[r²SCAN+rVV10] C₃H₄N₄Na₂O₇ (C2/c, #15): modulus of rigidity = 11.4 GPa, Young's modulus (Y) = 30.4 GPa, Poisson's ratio σ = 0.33, volumetric mass density = 2.06 g/cc, modulus of hydrostatic compression = 27.8 GPa, universal anisotropy = 3.0
[DFT (r2SCAN)] AuNi₂Fe (I4/mmm, #139): theoretical E_g (with SOC) = 0.00 eV
[r²SCAN+rVV10 with HSE06 band edges] ordered SrSe₀.₇₅S₀.₂₅ (P4/mmm, #123), N on the S site (NS): no. of unpaired electrons for defect charge +2 = 1, no. of unpaired electrons for defect charge +1 = 0.00, no. of unpaired electrons for defect charge 0 = 1, no. of unpaired electrons for defect charge -1 = 0.00
[hybrid DFT (HSE06)] V₂S₃ (P1̄, #2): theoretical bandgap = 0.27 eV
[DFT (r2SCAN)] YbLa₂H₈ (Immm, #71): mean Bader effective charge Q_B of La = 1.81 e, mean Bader effective charge Q_B of Yb = 1.59 e, mean Bader effective charge Q_B of H = -0.65 e
[PET-OMat-S (machine-learned potential)] Zr4CoSe8 (C2/m): min. optical phonon freq. at Γ (imag. as negative) = 81.95 cm^-1
[r²SCAN+rVV10 with HSE06 band edges] C₂H₅NaO₆P₂Zn (P2₁/c, #14), O vacancy defect (VO), Wyckoff position 4e at (0.38, 0.54, 0.08), chemical potentials fixed by the host's decomposition products (remark: further charges may be stable): defect formation energy at the valence band maximum (q = 0) = 0.50 eV
[hybrid DFT (HSE06)] a-O₀.₄₅₄₅Si₀.₃₆₃₆N₀.₁₈₁₈, C at an interstitial site (Cᵢ) (remark: this method missed its lab check in oxides; a learned potential made the glass; HSE06 spreads holes too much in silica): σ of the vertical level E − E_V over sites, q = +2 → +1 = 0.20 eV, σ of the vertical level E − E_V over sites, q = +1 → 0 = 1.25 eV, σ of the vertical level E − E_V over sites, q = 0 → +1 = 0.52 eV, σ of the vertical level E − E_V over sites, q = 0 → -1 = 0.38 eV, σ of the vertical level E − E_V over sites, q = -1 → 0 = 1.10 eV, σ of the vertical level E − E_V over sites, q = -2 → -1 = 0.85 eV